Crystal; Space group; Theory; Strongest infrared line wavenumber [cm⁻¹]; I_IR of the strongest band [km/mol]; Total IR intensity [km/mol]; Largest ω_LO among the polar modes [cm⁻¹]
rhombohedral LiDyS2; No. 166; r2SCAN meta-GGA; 181; 1492; 2196; 359